Compound & Symmetry & Theory & Effective mass of electrons [m_e] \\
\hline
CuCNSe & R3m & DFT-PBEsol & 0.48 \\